First-principles data

[DFT-r2SCAN] Hf1 In3 (Fmmm, no. 69): unit cell volume = 352.8 Å³, number of formula units Z = 4
[DFT-PBEsol] Mg3 Mo1 N4 (P-1, no. 2): unit cell volume (16 atoms) = 162.9 Å³
[r2SCAN+rVV10] Ge1 Li15 Mg4 (P4/mmm, no. 123): unit cell volume (20 atoms) = 382.4 Å³
[DFT-PBEsol] Sn2GeSi3Sb8 (Pm): unit cell volume = 424.8 Å³, number of formula units Z = 1
[PET-OMat-S (machine-learned potential)] Br5 Cd1 Cl1 Cs2 Pb1 (P4/mmm, no. 123): unit cell volume (Z = 1) = 385.3 Å³
[PET-MAD-S 1.6 (machine-learned potential)] Cd3 Hg1 Se4 (P-43m, no. 215): unit cell volume = 232.8 Å³, number of formula units Z = 1, volume per atom = 29.10 Å³
[DFT-PBEsol] Fe4 Ge4 Hf2 Ta1 (Immm, no. 71): unit cell volume = 313.4 Å³, number of formula units Z = 2, volume per atom = 14.25 Å³
[PET-OMat-S (machine-learned potential)] Mg1 Pd5 (R32, no. 155): unit cell volume (hexagonal axes, Z = 3) = 279.8 Å³
[MEAM (force field)] Fe1 Pt1 (Pm-3m, no. 221) (remark: not the ground state): unit cell volume (2 atoms) = 25.92 Å³
[SevenNet-l3i5 (machine-learned potential)] Os1 Se2 (P4_2/mnm, no. 136): unit cell volume = 124.4 Å³, number of formula units Z = 2, volume per atom = 20.73 Å³
[rev-vdW-DF2] Hf2 S6 Ti1 (C2/m, no. 12): unit cell volume = 378.7 Å³, number of formula units Z = 2
[SevenNet-l3i5+D3(BJ) (machine-learned potential)] tetragonal SrTiO3: unit cell volume (Z = 4) = 239.9 Å³
[r2SCAN+rVV10] Al3 Sc2 (Fdd2, no. 43): unit cell volume = 763.6 Å³, number of formula units Z = 8
[DFT-HSE06] Cd2HgSSe2 (Cmc21): unit cell volume (Z = 4) = 670.7 Å³
[DFT (LDA)] Mg3 Sn1 (P6_3/mmc, no. 194): unit cell volume = 170.5 Å³, number of atoms in the cell = 8, volume per atom = 21.32 Å³
[PBE+U] Cs2 F5 Ni1 Rb1 (P4/mbm, no. 127): unit cell volume = 416.7 Å³, number of atoms in the cell = 18
[DFT-r2SCAN] Ag3 Cs1 K2 P2 (R-3m, no. 166): unit cell volume (hexagonal axes) = 664.8 Å³, number of atoms in the cell = 24
[DFT-PBE] ZnCuCo4S8 (F-43m): unit cell volume = 873.0 Å³, number of atoms in the cell = 56, volume per atom = 15.59 Å³
[DFT-r2SCAN] Fe2 Ge1 Mn2 P1 (P-6, no. 174): unit cell volume = 220.0 Å³, number of formula units Z = 3, volume per atom = 12.22 Å³
[DFT (LDA)] Ca1 Cd1 O2 (P4/mmm, no. 123): unit cell volume (Z = 1) = 51.28 Å³
[r2SCAN+U] Mn1 O6 W1 Zn2 (R3, no. 146): unit cell volume (hexagonal axes, 30 atoms) = 332.4 Å³
[PET-OMAD-S (machine-learned potential)] Ba4Sr2N3H3 (C2/m): unit cell volume = 509.1 Å³, number of atoms in the cell = 24
[DFT (LDA)] Tl3TeCl (C2/m): unit cell volume (Z = 4) = 641.7 Å³
[DFT-PBEsol] cubic perovskite BaSiO3 (Pm-3m): unit cell volume = 53.88 Å³, number of atoms in the cell = 5